Computed values

Formula	Symmetry	Case	Theory	Remark	Result
Ba2Ni3O8	C2/m	at 600 K	r2SCAN+U	-	lattice contribution to the thermal conductivity 4.5 W m⁻¹ K⁻¹; isotopically pure κ_ph 4.5 W m⁻¹ K⁻¹; lattice contribution to the thermal conductivity with 100 nm grains 3.5 W m⁻¹ K⁻¹; phonon thermal diffusivity D_ph 1.5 mm²/s; constant-volume heat capacity 2.93 MJ/(m³ K); heat-capacity-weighted anharmonic linewidth (% of frequency) 2.1
CuGaSiSe4	I-4	at 300 K	DFT-r2SCAN	-	phononic part of the thermal conductivity for heat flow along the crystallographic a axis 6.3 W m⁻¹ K⁻¹; lattice thermal conductivity κ_l in the b direction 6.3 W m⁻¹ K⁻¹; c-axis phonon thermal conductivity k_ph 8.9 W m⁻¹ K⁻¹
NiCr3S6	R-3	at 600 K	DFT-r2SCAN	metallic, and in good metals electrons carry most of the heat; the lattice part leaves out scattering by electrons, so may be too high	phononic part of the thermal conductivity for heat flow along the crystallographic a axis 3.0 W m⁻¹ K⁻¹; lattice thermal conductivity κ_l in the b direction 3.0 W m⁻¹ K⁻¹; c-axis phonon thermal conductivity k_ph 1.4 W m⁻¹ K⁻¹
Ba2Mg2B2TeO10	Cmce	at 300 K	DFT-r2SCAN	-	lattice contribution to the thermal conductivity 3.2 W m⁻¹ K⁻¹; isotopically pure κ_ph 3.2 W m⁻¹ K⁻¹; lattice contribution to the thermal conductivity with 100 nm grains 2.6 W m⁻¹ K⁻¹; phonon thermal diffusivity D_ph 1.4 mm²/s; constant-volume heat capacity 2.36 MJ/(m³ K); heat-capacity-weighted anharmonic linewidth (% of frequency) 2.5
Lu3AlO6	R-3	at 600 K	DFT-r2SCAN	-	lattice contribution to the thermal conductivity 5.2 W m⁻¹ K⁻¹; isotopically pure κ_ph 5.2 W m⁻¹ K⁻¹; lattice contribution to the thermal conductivity with 100 nm grains 3.5 W m⁻¹ K⁻¹; phonon thermal diffusivity D_ph 1.7 mm²/s; constant-volume heat capacity 3.12 MJ/(m³ K); heat-capacity-weighted anharmonic linewidth (% of frequency) 3.4
CsYbS2	P63/mmc	at 600 K	r2SCAN+rVV10	-	phononic part of the thermal conductivity for heat flow along the crystallographic a axis 2.6 W m⁻¹ K⁻¹; lattice thermal conductivity κ_l in the b direction 2.6 W m⁻¹ K⁻¹; c-axis phonon thermal conductivity k_ph 1.4 W m⁻¹ K⁻¹
SrMnO3	Pm-3m	at 300 K	r2SCAN+U	-	lattice contribution to the thermal conductivity 8.3 W m⁻¹ K⁻¹; isotopically pure κ_ph 8.3 W m⁻¹ K⁻¹; lattice contribution to the thermal conductivity with 100 nm grains 7.0 W m⁻¹ K⁻¹; phonon thermal diffusivity D_ph 2.7 mm²/s; constant-volume heat capacity 3.02 MJ/(m³ K); heat-capacity-weighted anharmonic linewidth (% of frequency) 3.6
Cd2Sn2SbP3	C2	at 600 K	r2SCAN+rVV10	-	phononic part of the thermal conductivity for heat flow along the crystallographic a axis 3.6 W m⁻¹ K⁻¹; lattice thermal conductivity κ_l in the b direction 3.3 W m⁻¹ K⁻¹; c-axis phonon thermal conductivity k_ph 3.9 W m⁻¹ K⁻¹
BaSrMgAs2	Cmc21	at 600 K	r2SCAN+rVV10	-	phononic part of the thermal conductivity for heat flow along the crystallographic a axis 1.4 W m⁻¹ K⁻¹; lattice thermal conductivity κ_l in the b direction 0.73 W m⁻¹ K⁻¹; c-axis phonon thermal conductivity k_ph 1.1 W m⁻¹ K⁻¹
Cu4SnP10	R3m	at 300 K	DFT-r2SCAN	-	lattice contribution to the thermal conductivity 2.5 W m⁻¹ K⁻¹; isotopically pure κ_ph 2.6 W m⁻¹ K⁻¹; lattice contribution to the thermal conductivity with 100 nm grains 2.0 W m⁻¹ K⁻¹; phonon thermal diffusivity D_ph 1.3 mm²/s; constant-volume heat capacity 1.95 MJ/(m³ K); heat-capacity-weighted anharmonic linewidth (% of frequency) 2.0
Cu2MnSnTe2Se2	C2	at 300 K	r2SCAN+rVV10	-	phononic part of the thermal conductivity for heat flow along the crystallographic a axis 4.5 W m⁻¹ K⁻¹; lattice thermal conductivity κ_l in the b direction 4.7 W m⁻¹ K⁻¹; c-axis phonon thermal conductivity k_ph 4.9 W m⁻¹ K⁻¹
SrHo2S4	Pnma	at 600 K	DFT-r2SCAN	-	phononic part of the thermal conductivity for heat flow along the crystallographic a axis 0.81 W m⁻¹ K⁻¹; lattice thermal conductivity κ_l in the b direction 1.9 W m⁻¹ K⁻¹; c-axis phonon thermal conductivity k_ph 1.1 W m⁻¹ K⁻¹